Computed values

Sc2TiGaC (P4/mmm) by PBEsol (remark: without LO-TO splitting) => top optical phonon 621 cm⁻¹
La2NiP2 (I4/mmm), +3% biaxial strain in the (100) plane by LDA (remark: without LO-TO splitting) => top optical phonon 413 cm⁻¹